DFT results

r²SCAN+rVV10 gives I6 In3 K2 Na1 (No. 12) an occupied I 5p band center relative to the valence band maximum of -2.00 eV.
r²SCAN+rVV10 gives Cl6 K1 Pb2 Tl1 (No. 146) an occupied Pb 6s band center relative to the valence band maximum of -6.18 eV, a Pb 6p PDOS per atom integrated over occupied states of 1.3, a Cl 3p PDOS per atom integrated over occupied states of 5.5 and an occupied Cl 3p band center relative to the valence band maximum of -2.05 eV.
r²SCAN+U predicts that Cl6 Cr1 Cs1 Pu1 (No. 5) has an occupied Pu 5f band center relative to the valence band maximum of -1.13 eV, a Cl 3p PDOS per atom integrated over occupied states of 5.5 and an occupied Cl 3p band center relative to the valence band maximum of -3.41 eV.
r²SCAN+rVV10 gives Ba3 I8 In2 (No. 12) an occupied I 5p band center relative to the valence band maximum of -1.81 eV.
r²SCAN+rVV10 gives Ga1 Li1 Rb2 Sb2 (No. 72) an occupied Sb 5s band center relative to the valence band maximum of -8.49 eV, a Sb 5p PDOS per atom integrated over occupied states of 4.2 and an occupied Sb 5p band center relative to the valence band maximum of -1.59 eV.
r2SCAN predicts that Cr1 Mn1 Se3 Tl1 (No. 11) has an occupied Cr 3d band center relative to the valence band maximum of -2.28 eV, a Se 4p PDOS per atom integrated over occupied states of 4.7 and an occupied Se 4p band center relative to the valence band maximum of -2.95 eV.
r²SCAN+rVV10 predicts that Bi1 Cl5 Cu1 K1 (No. 15) has an occupied Cu 3d band center relative to the valence band maximum of -0.54 eV, a Cl 3p PDOS per atom integrated over occupied states of 5.5 and an occupied Cl 3p band center relative to the valence band maximum of -3.79 eV.
r²SCAN+rVV10 gives vacancy-ordered double perovskite rubidium hexabromostannate (No. 225) an occupied Br 4p band center relative to the valence band maximum of -1.36 eV.
r²SCAN+rVV10 predicts that I12 K2 La6 Os1 (No. 14) has an occupied Os 5d band center relative to the valence band maximum of -2.26 eV, an I 5p PDOS per atom integrated over occupied states of 5.4 and an occupied I 5p band center relative to the valence band maximum of -4.04 eV.
r²SCAN+rVV10 predicts that Cl6 Cu1 Na1 Sn1 (No. 163) has an occupied Cl 3p band center relative to the valence band maximum of -4.13 eV.
r²SCAN+rVV10 gives Hg1 K1 Se2 Tl1 (No. 49) an occupied Hg 5d band center relative to the valence band maximum of -7.18 eV, a Se 4p PDOS per atom integrated over occupied states of 4.9 and an occupied Se 4p band center relative to the valence band maximum of -1.82 eV.
r²SCAN+rVV10 gives Ac1 I6 K1 Na2 (No. 146) an occupied I 5p band center relative to the valence band maximum of -0.83 eV.